r²SCAN+rVV10 run on melt-quenched amorphous Si₀.₈₇Mg₀.₁₃O₀.₄₇₈N₀.₉₂₈ (remark: a learned potential made the glass) finished: electronic dielectric constant εel = 3.44, static dielectric constant κ = 7.87
r²SCAN+rVV10 run on melt-quenched amorphous 42.9Nb₂O₅·27.1TiO₂·18.6HfO₂·11.4ZrO₂ (remark: a learned potential made the glass) finished: electronic dielectric constant εel = 4.86, static dielectric constant κ = 24.8
r²SCAN+rVV10 run on amorphous Y63Sc21Zr9Hf7 oxynitride with 25% N (remark: a learned potential made the glass) finished: electronic dielectric constant εel = 4.76, static dielectric constant κ = 21.1
r²SCAN+rVV10 run on amorphous Hf oxynitride with 50% N (remark: a learned potential made the glass) finished: electronic dielectric constant εel = 6.14, static dielectric constant κ = 26.1